Within G0W0+BSE, AlHfTaO6 (P42nm) (on the lattice of AlGeTaO6) is found to have an E$_{b}$ (lowest direct exciton) of 0.627 eV and a RI at 589 nm (incl. excitons) of 2.107.

Within HSE06+BSE, CsKI$_{2}$O$_{6}$ (Pm, no. 6) is found to have an E$_{b}$ (lowest direct exciton) of 0.778 eV, an energy of the first bright exciton of 3.433 eV, an energy at which optical absorption first reaches 10 per micrometre of 3.379 eV, a reflectance (589 nm) of 10.46 % and a real part of the complex refractive index at 589 nm of 1.956.

Within HSE06+BSE, LaCoH6 (R-3m) (remark: doubtful) is found to have an E$_{b}$ (lowest direct exciton) of 0.643 eV and a RI at 589 nm (incl. excitons) of 2.718.

Within G0W0+BSE, Sr$_{3}$TaNbO$_{8}$ (R3m, no. 160) is found to have an E$_{b}$ (lowest direct exciton) of 0.796 eV, an energy of the first bright exciton of 5.680 eV, a reflectance (589 nm) of 9.669 % and a real part of the complex refractive index at 589 nm of 1.903.

KB3S5 (P1) (+2.4% uniaxial strain along [010], other dimensions held) was studied in G0W0+BSE, where its E$_{b}$ (lowest direct exciton) equals 1.052 eV, its energy of the first bright exciton equals 4.001 eV and its RI at 589 nm (incl. excitons) equals 2.086.

Within G0W0+BSE, LaAuSO2 (P21) (-3.6% biaxial strain in the (001) plane, other dimensions held) (remark: doubtful) is found to have an E$_{b}$ (lowest direct exciton) of 0.797 eV and an energy of the first bright exciton of 2.483 eV.

Within HSE06+BSE, LiSeO4 (P-1) is found to have an E$_{b}$ (lowest direct exciton) of 2.600 eV and an energy of the first bright exciton of 4.170 eV.

Within HSE06+BSE, double perovskite Ba$_{2}$ScNbO$_{6}$ (at 4 GPa) is found to have an E$_{b}$ (lowest direct exciton) of 0.505 eV and a RI at 589 nm (incl. excitons) of 2.332.

Within HSE06+BSE, BaMg$_{2}$N$_{2}$O$_{8}$ (P$\bar{3}$, no. 147) is found to have an E$_{b}$ (lowest direct exciton) of 1.052 eV and a RI at 589 nm (incl. excitons) of 1.695.

RbMgCrCl$_{6}$ (P312, no. 149) was studied in HSE06+BSE, where its E$_{b}$ (lowest direct exciton) equals 3.823 eV and its energy of the first bright exciton equals 2.933 eV.

Within HSE06+BSE, Cs2P2SO5 (Imm2) (+2% biaxial strain in the (001) plane) is found to have an E$_{b}$ (lowest direct exciton) of 2.490 eV and a RI at 589 nm (incl. excitons) of 1.676.

Within HSE06+BSE, YFBr2 (P63/mmc) is found to have an E$_{b}$ (lowest direct exciton) of 0.819 eV, an energy of the first bright exciton of 4.296 eV and a RI at 589 nm (incl. excitons) of 2.012.